{"compound": "VMoCoPt", "space_group": "Pmmm", "method": "r²SCAN", "largest spin moment within a sphere [μB]": 1.26}
{"compound": "Cm2S3", "space_group": "Pnma", "method": "r²SCAN", "largest spin moment within a sphere [μB]": 6.75, "best other order less best altermagnet [meV per magnetic atom]": -3.8}
{"compound": "orthorhombic Cr2AsN", "space_group": "Pmmn", "method": "r²SCAN", "largest spin moment within a sphere [μB]": 2.29, "best other order less best altermagnet [meV per magnetic atom]": -179}
{"compound": "LaCo2Cu", "space_group": "R-3m", "method": "r²SCAN", "largest spin moment within a sphere [μB]": 1.60}
{"compound": "triclinic Tl2USb2S6", "space_group": "P-1", "method": "r²SCAN+rVV10", "largest spin moment within a sphere [μB]": 1.89}
{"compound": "cubic TaMn4Rh", "space_group": "F-43m", "method": "r²SCAN", "largest spin moment within a sphere [μB]": 2.94, "best other order less best altermagnet [meV per magnetic atom]": -2.2}
{"compound": "orthorhombic La2MnInS5", "space_group": "Cmc21", "method": "r²SCAN", "largest spin moment within a sphere [μB]": 3.99, "best other order less best altermagnet [meV per magnetic atom]": -15}
{"compound": "monoclinic Rb2WBr6", "space_group": "C2/m", "method": "r²SCAN+U+rVV10", "largest spin moment within a sphere [μB]": 1.39}
{"compound": "tetragonal Zr5Fe4Au", "space_group": "P4/mmm", "method": "r²SCAN", "largest spin moment within a sphere [μB]": 2.02}
{"compound": "triclinic Y13In2", "space_group": "P-1", "method": "r²SCAN", "largest spin moment within a sphere [μB]": 0.23}
{"compound": "orthorhombic Na2VBr2Cl2", "space_group": "Cmmm", "method": "r²SCAN+U+rVV10", "largest spin moment within a sphere [μB]": 2.52}
{"compound": "triclinic Li3FeRhO5", "space_group": "P-1", "method": "r²SCAN+U", "largest spin moment within a sphere [μB]": 3.92}